DFT results

With r²SCAN+U, we obtain for weberite Na2NiInF7 a vibrational entropy (50 K) of 22 J/(mol K), a vibrational entropy (100 K) of 78 J/(mol K), a vibrational entropy (200 K) of 192 J/(mol K), a vibrational entropy (298 K) of 282 J/(mol K), a vibrational entropy (600 K) of 459 J/(mol K) and a vibrational entropy (1000 K) of 595 J/(mol K).
Calculations on KHg(CN)2I (space group Cmcm, no. 63) with r²SCAN+rVV10 yield a vibrational entropy (50 K) of 56.0 J/(mol K), a vibrational entropy (100 K) of 114.8 J/(mol K), a vibrational entropy (200 K) of 197.4 J/(mol K), a vibrational entropy (298 K) of 253.4 J/(mol K), a vibrational entropy (600 K) of 359.8 J/(mol K) and a vibrational entropy (1000 K) of 441.7 J/(mol K).
Calculations on CaRu2O6 (space group Pnma) with r²SCAN yield a vibrational entropy (50 K) of 5.4 J/(mol K), a vibrational entropy (100 K) of 29.7 J/(mol K), a vibrational entropy (200 K) of 95.4 J/(mol K), a vibrational entropy (298 K) of 156.6 J/(mol K), a vibrational entropy (600 K) of 290.7 J/(mol K) and a vibrational entropy (1000 K) of 400.5 J/(mol K).
With r²SCAN+U, we obtain for YFeF5 (space group C2/c, no. 15) a vibrational entropy (50 K) of 16.8 J/(mol K), a vibrational entropy (100 K) of 56.7 J/(mol K), a vibrational entropy (200 K) of 131.6 J/(mol K), a vibrational entropy (298 K) of 188.3 J/(mol K), a vibrational entropy (600 K) of 301.0 J/(mol K) and a vibrational entropy (1000 K) of 387.8 J/(mol K).
Calculations on CoGa2TiO6 (space group R3, no. 146) with r²SCAN+U yield a vibrational entropy (50 K) of 6 J/(mol K), a vibrational entropy (100 K) of 33 J/(mol K), a vibrational entropy (200 K) of 106 J/(mol K), a vibrational entropy (298 K) of 173 J/(mol K), a vibrational entropy (600 K) of 321 J/(mol K) and a vibrational entropy (1000 K) of 443 J/(mol K).
With r²SCAN, we obtain for PrCo(CN)6 (space group P6_3/mmc, no. 194) a vibrational entropy (50 K) of 32 J/(mol K), a vibrational entropy (100 K) of 95 J/(mol K), a vibrational entropy (200 K) of 204 J/(mol K), a vibrational entropy (298 K) of 293 J/(mol K), a vibrational entropy (600 K) of 479 J/(mol K) and a vibrational entropy (1000 K) of 633 J/(mol K).
With r²SCAN+U, we obtain for NiV2O6 (space group C2/m, no. 12) a vibrational entropy (50 K) of 8.1 J/(mol K), a vibrational entropy (100 K) of 36.0 J/(mol K), a vibrational entropy (200 K) of 102.6 J/(mol K), a vibrational entropy (298 K) of 160.2 J/(mol K), a vibrational entropy (600 K) of 289.8 J/(mol K) and a vibrational entropy (1000 K) of 397.8 J/(mol K).
Calculations on Zn2FeAl3O8 (space group R-3m, no. 166) with r²SCAN+U yield a vibrational entropy (50 K) of 6 J/(mol K), a vibrational entropy (100 K) of 32 J/(mol K), a vibrational entropy (200 K) of 115 J/(mol K), a vibrational entropy (298 K) of 199 J/(mol K), a vibrational entropy (600 K) of 399 J/(mol K) and a vibrational entropy (1000 K) of 567 J/(mol K).
Calculations on NiAs-type MnSe with r²SCAN yield a vibrational entropy (50 K) of 8.2 J/(mol K), a vibrational entropy (100 K) of 27.6 J/(mol K), a vibrational entropy (200 K) of 56.8 J/(mol K), a vibrational entropy (298 K) of 75.6 J/(mol K), a vibrational entropy (600 K) of 109.8 J/(mol K) and a vibrational entropy (1000 K) of 135.2 J/(mol K). Measurements on MnSe (α) find a standard entropy of 90.8 J/(mol K) (298.15 K, heat capacity extrapolated below 54 K, low-temperature calorimetry).
Calculations on K2Na(NH2)3 (space group P4_2/m, no. 84) with r²SCAN yield a vibrational entropy (50 K) of 24 J/(mol K), a vibrational entropy (100 K) of 76 J/(mol K), a vibrational entropy (200 K) of 172 J/(mol K), a vibrational entropy (298 K) of 244 J/(mol K), a vibrational entropy (600 K) of 391 J/(mol K) and a vibrational entropy (1000 K) of 511 J/(mol K).
Calculations on Ba3NF3 (space group P2_1/m, no. 11) with r²SCAN yield a vibrational entropy (50 K) of 32.9 J/(mol K), a vibrational entropy (100 K) of 93.1 J/(mol K), a vibrational entropy (200 K) of 186.9 J/(mol K), a vibrational entropy (298 K) of 250.6 J/(mol K), a vibrational entropy (600 K) of 368.2 J/(mol K) and a vibrational entropy (1000 K) of 457.1 J/(mol K).
With r²SCAN, we obtain for KC3O5N4H (space group P-1, no. 2) a vibrational entropy (50 K) of 35 J/(mol K), a vibrational entropy (100 K) of 90 J/(mol K), a vibrational entropy (200 K) of 175 J/(mol K), a vibrational entropy (298 K) of 239 J/(mol K), a vibrational entropy (600 K) of 396 J/(mol K) and a vibrational entropy (1000 K) of 543 J/(mol K).
With r²SCAN, we obtain for KTlO2 (space group R-3m, no. 166) a vibrational entropy (50 K) of 11.6 J/(mol K), a vibrational entropy (100 K) of 36.0 J/(mol K), a vibrational entropy (200 K) of 80.4 J/(mol K), a vibrational entropy (298 K) of 114.0 J/(mol K), a vibrational entropy (600 K) of 179.2 J/(mol K) and a vibrational entropy (1000 K) of 229.2 J/(mol K).
Calculations on ZnTeO3 (space group Pbca) with r²SCAN yield a vibrational entropy (50 K) of 12.0 J/(mol K), a vibrational entropy (100 K) of 37.5 J/(mol K), a vibrational entropy (200 K) of 83.0 J/(mol K), a vibrational entropy (298 K) of 119.5 J/(mol K), a vibrational entropy (600 K) of 195.5 J/(mol K) and a vibrational entropy (1000 K) of 256.0 J/(mol K).
Calculations on UMoO5 (space group Pcca, no. 54) with r²SCAN+U yield a vibrational entropy (50 K) of 9.8 J/(mol K), a vibrational entropy (100 K) of 37.8 J/(mol K), a vibrational entropy (200 K) of 98.7 J/(mol K), a vibrational entropy (298 K) of 148.4 J/(mol K), a vibrational entropy (600 K) of 254.1 J/(mol K) and a vibrational entropy (1000 K) of 339.5 J/(mol K).
With r²SCAN, we obtain for ZnRhF7 (space group Imma) a vibrational entropy (50 K) of 29.7 J/(mol K), a vibrational entropy (100 K) of 78.3 J/(mol K), a vibrational entropy (200 K) of 165.6 J/(mol K), a vibrational entropy (298 K) of 233.1 J/(mol K), a vibrational entropy (600 K) of 372.6 J/(mol K) and a vibrational entropy (1000 K) of 483.3 J/(mol K).